Computed values

GaN, doped with 10^16 cm⁻³ Mg, grown at 1300 °C with anion share 1 and 10^0 bar of hydrogen, annealed at 1100 °C
functional: r2SCAN
remark: hydrogen from H2 or its compound with the anion, whichever gives it the lower chemical potential
Fermi level at 300 K: 0.250 eV
acceptor level: 0.218 eV